At the DFT-r2SCAN level, BaCu2TiTe4 (P3121) shows a net moment of 0.00 μB/formula unit. At the r2SCAN+U level, Ca3NiTiO6 (R-3c) shows a magnetic moment of 2.00 μB/formula unit. At the DFT-r2SCAN level, Cu<sub>4</sub>MgO<sub>3</sub> (P2, #3) shows a total magnetic moment of 0.00 μB per formula unit. According to DFT-HSE06, Fe<sub>2</sub>Mo (P6<sub>3</sub>/mmc, #194) has a net magnetic moment of 5.73 μB/formula unit. According to DFT-PBEsol, NbMn2Al (Fm-3m) has a magnetic moment per formula unit of 1.99 μB. According to DFT-r2SCAN, VCo2Sn (Fm-3m) has a net magnetic moment of 3.0 μB/formula unit. At the DFT-PBEsol level, BaSrMn<sub>2</sub>O<sub>6</sub> (P-6m2, #187) (remark: not the ground state) shows a net moment per formula unit of 5.99 μB. At the r2SCAN+rVV10 level, Cs2KGaBr6 (Fm-3m) shows a total magnetic moment of 0.00 μB/formula unit. At the PBEsol+SOC level, FeAgO4 (I-4) (remark: another spin order may be lower) shows a net moment of 0.98 μB/formula unit. According to r2SCAN+rVV10, RbAg<sub>3</sub>S<sub>2</sub> (P-3m1, #164) has a total spin moment of 0.00 μB per formula unit. According to r2SCAN+U+rVV10, NH<sub>4</sub>FePO<sub>4</sub>·H<sub>2</sub>O (Pc, #7) has a magnetic moment of 0.00 μB per formula unit. At the DFT-r2SCAN level, NbFeIr2 (P4/mmm) (remark: other calculations of this phase find no net moment) shows a magnetic moment per formula unit of 2.52 μB. At the DFT-PBEsol level, FeSi (Fm-3m) (remark: not the ground state) shows a net moment of 1.12 μB/formula unit. At the DFT-r2SCAN level, SrScF<sub>5</sub> (C2/c, #15) shows a magnetic moment of 0.00 μB/formula unit. According to DFT-r2SCAN, Ce<sub>3</sub>Al (P2<sub>1</sub>/m, #11) has a magnetic moment of 2.87 μB per formula unit. According to DFT-r2SCAN, hollandite-type IrO<sub>2</sub> has a magnetic moment per formula unit of 0.00 μB. At the DFT-PBE level, VRuP6 (P-1) (remark: another spin order may be lower) shows a magnetic moment of 1.58 μB/formula unit. At the DFT-r2SCAN level, TiFeAs (P-62m, #189) shows a total magnetic moment of 0.00 μB/formula unit. According to DFT-r2SCAN, Be3Rh2I12 (P622) has a magnetic moment per formula unit of 0.00 μB. At the DFT-r2SCAN level, CrAgGe<sub>2</sub> (P1, #1) (remark: the magnetic order is undecided) shows a magnetic moment of 0.83 μB per formula unit. According to HISS, Fe<sub>4</sub>PtPd<sub>3</sub> (P4/mmm, #123) has a magnetic moment of 14.56 μB per formula unit. According to DFT-r2SCAN, CaAgMnF6 (C2/c) (remark: another spin order may be lower) has a total magnetic moment of 4.00 μB per formula unit. According to DFT-r2SCAN, RbBiO<sub>2</sub> (R-3m, #166) has a net moment of 0.00 μB/formula unit. According to DFT-r2SCAN, NaLiAu4 (F-43m) has a net moment per formula unit of 0.00 μB.